{"formula": "ordered Hf0.75Zr0.25O2", "sg": "P1", "xc": "DFT (r2SCAN)", "principal EFG component V_zz at the Zr site [×10²¹ V/m²]": -4.38, "Zr-site field-gradient asymmetry parameter": 0.97, "magnitude of C_Q(Zr) [MHz]": 18.7, "highest pure quadrupole resonance frequency of zirconium [MHz]": 4.96}
{"formula": "Ta2VRh", "sg": "Fm-3m", "xc": "revTPSS", "magnetic moment per atom [μ_B/atom]": 0.00}
{"formula": "ZnInAsTe", "sg": "R3m", "xc": "r2SCAN+rVV10", "calculated density [g/cm³]": 5.64, "E_compound − E_competing phases [meV per atom]": 10, "cohesive energy of the solid [eV/atom]": 2.91}
{"formula": "C11H11N3S2", "sg": "P-1", "xc": "hybrid DFT (HSE06)", "calculated direct band gap [eV]": 3.76, "calculated band gap in the presence of spin-orbit coupling [eV]": 3.68}
{"formula": "VAg", "sg": "Pmma", "xc": "DFT (PBEsol)", "formation energy [eV/atom]": 0.38}
{"formula": "Y5Cu2Au3Al15", "sg": "I4mm", "xc": "DFT (r2SCAN)", "reflectivity (450 nm) [%]": 57, "reflectivity (550 nm) [%]": 58, "reflectivity (633 nm) [%]": 59, "reflectivity (650 nm) [%]": 59}
{"formula": "ZnSe", "xc": "B3LYP", "calculated bandgap [eV]": 2.34, "experimental value": "band gap = 2.7 eV (zincblende, 298 K)"}
{"formula": "bixbyite In2O3", "sg": "Ia-3", "xc": "DFT (r2SCAN)", "one-dimensional r.m.s. amplitude of vibration of indium atoms at 0 K [Å]": 0.032, "one-dimensional r.m.s. amplitude of vibration of oxygen atoms at 0 K [Å]": 0.053}